With r2SCAN, we obtain for the tin silicide SnSi7 [Pmm2, no. 25] a cell volume V of 173.3 Å³ and a number of atoms in the cell of 8.
With SevenNet-0 (machine-learned potential), we obtain for CaNi2Sb2 [I4/mmm] a unit cell volume (Z = 2) of 204.8 Å³ and a volume per atom of 20.48 Å³.
With r2SCAN, we obtain for intermetallic RbGaSn [P63/mmc, no. 194] a volume of the conventional unit cell (6 atoms) of 212.3 Å³ and a volume per atom of 35.38 Å³.
With r²SCANh, we obtain for the copper vanadium sulfide CuV2S4 [Fd-3m, no. 227] a unit-cell volume of 966.6 Å³ and a number of atoms in the cell of 56.